When v_Se in Ge3TeSe2 [P3m1] (position 1c, fractional coordinates 2/3, 1/3, 0.12, growth conditions minimizing the defect's E_f) is calculated with r²SCAN+rVV10 with HSE06 band edges (remark: further charges may be stable), the formation energy with Fermi level at valence band top (charge +2) is 1.49 eV, the formation energy with Fermi level at valence band top (charge +1) is 1.95 eV and the formation energy with Fermi level at valence band top (charge 0) is 2.17 eV.